1. KAlSbH in R3m, rhombohedral: PBEsol+D4 hole effective mass (harmonic mean over directions) 0.266 m_0, Voigt–Reuss–Hill shear modulus 17.03 GPa, Young's modulus (Voigt–Reuss–Hill average) 42.68 GPa, elastic stiffness c11 67.75 GPa, elastic stiffness c12 24.79 GPa
2. C₁₄H₄Br₆N₄ in P-1, triclinic: HSE06+D3(BJ) (remark: doubtful) hole effective mass (harmonic mean over directions) 2.053 m_0
3. wurtzite ZnSe, -2.25% axial strain in the [1-100] direction: PBEsol hole effective mass (harmonic mean over directions) 0.264 m_0, E_strain 2.750 meV/atom, uniaxial tensile stress (negative in compression) -1.736 GPa [lab value: unstrained ZnSe (phase not stated): hole mass = 0.6 m_e (300 K, zincblende and wurtzite not distinguished)]
4. SrCaHf₂O₆ in Imm2, orthorhombic: r2SCAN hole effective mass (harmonic mean over directions) 0.820 m_0